Computed values

* Nb2WMo2 (R-3m): PBEsol cell volume (hexagonal axes) 242.4 Å³, number of atoms in the cell 15, volume per atom 16.16 Å³
* W3S5Te (Cm): HSE06+D3 cell volume (18 atoms) 348.2 Å³
* Zr2C (P-3m1): r2SCAN+SOC cell volume 52.38 Å³, number of formula units Z 1
* CuO2 (Fd-3m): PBE cell volume 567.0 Å³, number of atoms in the cell 48, volume per atom 11.81 Å³
* Y6Rh4Zn5Au (Amm2): PBEsol cell volume (Z = 2) 632.3 Å³
* hexagonal LaH3O3: HSE06 cell volume (Z = 2) 143.6 Å³
* Pb3MgSnTe5 (R3m): PBEsol0 cell volume (hexagonal axes) 939.3 Å³, number of atoms in the cell 30
* Cd2AuI7 (I212121): PBE cell volume (40 atoms) 6525 Å³
* Cs2LiNF6 (Fm-3m): WC cell volume (Z = 4) 572.2 Å³, volume per atom 14.31 Å³
* Mn2RuPt (Fm-3m): r²SCAN cell volume 226.6 Å³, number of formula units Z 4
* Pb3HfTi2O9 (P4/mmm): PBEsol cell volume (Z = 1) 190.9 Å³, volume per atom 12.73 Å³
* SiGe (Pmma): PET-OMAD-S (machine-learned potential) cell volume 84.95 Å³, number of formula units Z 2